Simulation summary

HSE06 run on Ca2MgAu3Al4 in #115, neutral interstitial H atom (H_{i}), 30-site supercell, all Δμ = 0 relative to the elemental phases (remark: doubtful: it includes the strain energy of another functional's geometry) finished: defect formation energy = -0.2 eV
r2SCAN+rVV10 run on PaSn4S7 in #8 finished: energy of formation = -0.8 eV/atom